{"formula": "AgAlSiTe4", "sg": "I-4, No. 82", "xc": "PET-OMAD-S (machine-learned potential)", "cell volume [Å³]": 413.9, "number of formula units Z": 2}
{"formula": "HgNa2Se4Sn", "sg": "I-4, No. 82", "xc": "r2SCAN+rVV10", "cell volume (Z = 2) [Å³]": 477.3, "volume per atom [Å³]": 29.83}
{"formula": "Al2LiO6Ru", "sg": "R3, No. 146", "xc": "r²SCAN", "cell volume (hexagonal axes, Z = 3) [Å³]": 275.7}
{"formula": "Sb2SiZn", "sg": "R3m, No. 160", "xc": "PET-OMAD-S (machine-learned potential)", "cell volume (hexagonal axes) [Å³]": 327.0, "number of atoms in the cell": 12}